Q: What does PET-OMAD-S (machine-learned potential) give for cubic CaPb$_3$ in Pm$\bar{3}$m?
A: The cell volume (Z = 1) is 115.0 Å³.

Task: estimate the r2SCAN+rVV10 result for PrCrSe3 in Pnma.
Answer: cell volume (20 atoms) 441.2 Å³

Q: What does DFT-LDA give for rock-salt calcium sulphide in Fm$\bar{3}$m?
A: The cell volume (8 atoms) is 172.1 Å³ and the volume per atom is 21.52 Å³.

Q: What does r2SCAN+SOC give for tetragonal N$_4$NbZr$_3$ in I4/mmm?
A: The cell volume is 187.4 Å³ and the number of formula units Z is 2.